Simulation summary

tricalcium tungstate (Ca₃WO₆) in R-3, calcium-site vacancy / r²SCAN with HSE06 band edges / spectral width of the emission at T = 300 K (e⁻ capture, initial q = -1) 0.75 eV
CsDyS₄ in P4/nbm, substitutional nitrogen on the sulfur site / r²SCAN+rVV10 with HSE06 band edges (remark: further charges may be stable) / spectral width of the emission at T = 300 K (e⁻ capture, initial q = 0) 0.40 eV
CsSe₃TbZn in Cmcm, terbium-site vacancy / r²SCAN+rVV10 with HSE06 band edges (remark: further charges may be stable) / spectral width of the emission at T = 300 K (e⁻ capture, initial q = -2) 0.37 eV
Mg4P6N12S in I-43m, S vacancy / r²SCAN with HSE06 band edges (remark: further charges may be stable) / spectral width of the emission at T = 300 K (e⁻ capture, initial q = +1) 0.59 eV
Br₆SrTh in Pmma, substitutional yttrium on the thorium site / r²SCAN+rVV10 with HSE06 band edges (remark: further charges may be stable) / spectral width of the emission at T = 300 K (e⁻ capture, initial q = 0) 0.56 eV
Ba₂NdO₆Sb in R-3, substitutional magnesium on the neodymium site / r²SCAN with HSE06 band edges (remark: further charges may be stable) / spectral width of the emission at T = 300 K (e⁻ capture, initial q = 0) 0.65 eV
Si2(CN2)N2 in Aea2, B on C's site / r²SCAN with HSE06 band edges (remark: further charges may be stable) / spectral width of the emission at T = 300 K (e⁻ capture, initial q = 0) 0.62 eV
BiInS₃ in Pnma, substitutional vanadium on the indium site / r²SCAN+rVV10 with HSE06 band edges / spectral width of the emission at T = 300 K (e⁻ capture, initial q = +1) 0.48 eV
Ga₂GeN₄Zn in I-42m, gallium-site vacancy / r²SCAN with HSE06 band edges / 300 K emission peak width (FWHM) for capture of a VBM hole by the -1 charge state 0.35 eV
germanium disulfide (GeS₂) in I-42d, interstitial hydrogen / r²SCAN with HSE06 band edges / 300 K emission peak width (FWHM) for capture of a VBM hole by the -1 charge state 0.46 eV
24R-silicon carbide, carbon self-interstitial / r²SCAN with HSE06 band edges / spectral width of the emission at T = 300 K (e⁻ capture, initial q = +2) 0.52 eV
N₈O₆P₆Sr₃ in P-3, nitrogen-site vacancy, Wyckoff position 6g (0.03, 0.33, 0.39) / r²SCAN with HSE06 band edges (remark: further charges may be stable) / spectral width of the emission at T = 300 K (e⁻ capture, initial q = 0) 0.80 eV
Ag₂CdS₂Se₂Si in C2, substitutional fluorine on the sulfur site / r²SCAN with HSE06 band edges / 300 K emission peak width (FWHM) for capture of a VBM hole by the -1 charge state 0.30 eV
Li₂HPO₃·H₂O in P2₁/c, lithium-site vacancy, 4e (0.31, 0.16, 0.44) / r²SCAN+rVV10 with HSE06 band edges (remark: further charges may be stable) / spectral width of the emission at T = 300 K (e⁻ capture, initial q = 0) 0.84 eV
zircon-type holmium arsenate, interstitial hydrogen / r²SCAN with HSE06 band edges / 300 K emission peak width (FWHM) for capture of a VBM hole by the -1 charge state 0.74 eV
YAG (Y3Al5O12) in Ia-3d, Mo on Al's site, site 16a at 0 0 0 / HSE06 hybrid DFT / 300 K emission peak width (FWHM) for capture of a VBM hole by the 0 charge state 0.73 eV